Calculated properties

Pd2HfIn in Fm-3m by DFT (r2SCAN) -> volume per atom 17.5 A^3/atom
AlSb doped to 10^19.3 cm⁻³ with beryllium and grown at 900 °C with the anion chemical potential a fraction 1 of the way from the anion-poor to the anion-rich limit by VASP (PBEsol with hybrid band edges) (remark: in holes, at the solubility limit) -> doping limit in cm⁻³ (log10) 19.59
ZrTiNb2N4 in I-4m2 by PET-MAD-S 1.6 (machine-learned potential) -> volume per atom 10.9 A^3/atom
BaMnO2 in P3_121 by DFT (r2SCAN) -> maximum local magnetic moment 3.54 μ_B, magnetic polarization J 0.00 T, magnetic energy difference ΔE = E_other − E_FM (lowest-energy other order) -164 meV per magnetic atom